First-principles data

double perovskite Ba2YSbO6 (space group Fm-3m, cubic), (111) face, terminated by half a layer of Y over BaO3, from the bulk band edges by r2SCAN -> surface electron affinity (EA) -1.59 eV